Calculated properties

Formula	Symmetry	measured	Method	Result
Ba<sub>2</sub>MnTe<sub>3</sub>	Cmcm	-	DFT (r2SCAN)	mean field temperature 116 K; Curie Weiss temperature -136 K; magnon bandwidth 13 meV; fastest magnon speed 9.2 km/s; slowest magnon speed 0.42 km/s
Te<sub>4</sub>Ti<sub>2</sub>Zr	C2/m	-	DFT (r2SCAN)	mean field temperature 225 K; Curie Weiss temperature 225 K; magnon bandwidth 226 meV
CuPd<sub>5</sub>	C2/m	-	DFT (r2SCAN)	mean field temperature 240 K; Curie Weiss temperature 239 K; magnon bandwidth 612 meV
CrK<sub>2</sub>P<sub>2</sub>S<sub>7</sub>	C2/m	-	r2SCAN+rVV10	mean field temperature 35 K; Curie Weiss temperature 18 K; magnon bandwidth 11 meV; fastest magnon speed 2.0 km/s
BaMg2MnSe4	Cmcm	-	DFT (r2SCAN)	mean field temperature 254 K; Curie Weiss temperature -299 K; magnon bandwidth 29 meV
CsI<sub>3</sub>Ti	C2/c	-	r2SCAN+U+rVV10	mean field temperature 323 K; Curie Weiss temperature -297 K; magnon bandwidth 87 meV; fastest magnon speed 45 km/s; slowest magnon speed 4.3 km/s
Cs<sub>3</sub>I<sub>9</sub>Mo<sub>2</sub>	P6<sub>3</sub>/mmc	-	r2SCAN+U+rVV10	mean field temperature 113 K; Curie Weiss temperature -129 K
FMnO<sub>3</sub>Ta	P-1	-	r2SCAN+U	mean field temperature 11 K; Curie Weiss temperature -16 K; magnon bandwidth 1.3 meV; fastest magnon speed 0.79 km/s
Co<sub>6</sub>PdY<sub>12</sub>	Im-3	-	DFT (r2SCAN)	mean field temperature 273 K; Curie Weiss temperature 273 K
Br<sub>8</sub>Hg<sub>3</sub>Mn	R-3m	-	r2SCAN+U+rVV10	mean field temperature 2.0 K; Curie Weiss temperature -6.0 K
cubic SiV<sub>3</sub>	-	-	DFT (r2SCAN)	mean field temperature 29 K; Curie Weiss temperature 29 K; magnon bandwidth 108 meV
Ca2MgIr2	C2/c	-	DFT (r2SCAN)	mean field temperature 119 K; Curie Weiss temperature 119 K; magnon bandwidth 422 meV
MnSn<sub>2</sub>Te<sub>3</sub>	Pnma	-	DFT (r2SCAN)	mean field temperature 171 K; Curie Weiss temperature -209 K; magnon bandwidth 19 meV
Li<sub>14</sub>Mn<sub>2</sub>S<sub>9</sub>	P-3	-	DFT (r2SCAN)	mean field temperature 2.8 K; Curie Weiss temperature -8.3 K; magnon bandwidth 0.48 meV
Cl<sub>14</sub>Mn<sub>3</sub>Rb<sub>6</sub>	P3	-	r2SCAN+U+rVV10	mean field temperature 5.5 K; Curie Weiss temperature 3.1 K
Cl<sub>8</sub>H<sub>2</sub>NaTc	C2/m	-	DFT (r2SCAN)	mean field temperature 172 K; Curie Weiss temperature 172 K
Tl3CrS3	P21/m	Tl3CrS3 (phase not stated): Curie-Weiss temperature = 55.3 K (powder, magnetic susceptibility)	r2SCAN+rVV10	mean field temperature 212 K; Curie Weiss temperature 212 K; magnon bandwidth 58 meV
AuBaGdSe<sub>3</sub>	Cmcm	-	r2SCAN+rVV10	mean field temperature 2.0 K; Curie Weiss temperature -2.3 K
CrRh	Pmma	-	DFT (r2SCAN)	mean field temperature 1260 K; Curie Weiss temperature -1360 K; magnon bandwidth 360 meV; fastest magnon speed 99 km/s
Ba7Ru4O15Cl2	R-3m	-	DFT (r2SCAN)	mean field temperature 501 K
Co<sub>2</sub>Hf<sub>4</sub>In<sub>4</sub>Sn	P2/m	-	DFT (r2SCAN)	mean field temperature 434 K
CrF<sub>6</sub>Xe	P2<sub>1</sub>/c	-	r2SCAN+U+rVV10	mean field temperature 9.0 K; Curie Weiss temperature -8.1 K; magnon bandwidth 2.5 meV; fastest magnon speed 1.3 km/s; slowest magnon speed 0.13 km/s